DFT results

crystal; symmetry; method; result
IrPt3; Pm-3m; PET-OMat-S (machine-learned potential); "unit cell volume (4 atoms) 61.42 Å³; volume per atom 15.35 Å³"
AlPd6Te; P4/mmm; r2SCAN-L; "volume of the conventional unit cell (8 atoms) 127.5 Å³; volume per atom 15.93 Å³"
ScRhPt2; P4/mmm, tetragonal; DFT (PBEsol); unit cell volume (Z = 1) 60.36 Å³
Bi3OsO7; P21; r2SCAN meta-GGA; "conventional cell volume 317.9 Å³; number of formula units Z 2; volume per atom 14.45 Å³"
Mn4Co5Sn; R-3m, rhombohedral; DFT (PBE); unit cell volume (hexagonal axes, Z = 3) 370.2 Å³
Au2AgIn; P-6m2, hexagonal; DFT (PBEsol); unit cell volume (4 atoms) 84.29 Å³
Co4B2S6O25; P-1, triclinic; r2SCAN+U; unit cell volume (Z = 1) 419.9 Å³
Mo2S2SeTe; Pm, monoclinic; r2SCAN+D3(BJ); "cell volume 123.1 Å³; number of formula units Z 1"
ZnIn22SnO32; P-42m, tetragonal; DFT (PBEsol); volume of the unit cell (56 atoms) 787.9 Å³
Mg2Pt4AlGa3; C2/c, monoclinic; r2SCAN meta-GGA; conventional cell volume (40 atoms) 666.9 Å³
KInWO4; C2/m, monoclinic; r2SCAN+rVV10; volume of the conventional unit cell (Z = 4) 533.7 Å³
Cu5V2O10; P-1; r2SCAN+U+rVV10; "volume of the conventional unit cell 200.4 Å³; number of formula units Z 1; volume per atom 11.79 Å³"